ordered In0.5Ga0.5Se (R3m, rhombohedral), nanosheet, 3 layers thick; DFT-LDA; cleavage energy: 0.24 J/m²
WSSe (R3m, rhombohedral), nanosheet, 1 monolayer; PBE+D3(BJ); cleavage energy: 0.58 J/m²
WMoO4Br4 (Pm, monoclinic), nanosheet, 2 layers thick; optB88-vdW; cleavage energy: 0.17 J/m²
InGaSSe (R3m, rhombohedral), nanosheet, 2 layers thick; PBEsol+D3(BJ); cleavage energy: 0.48 J/m²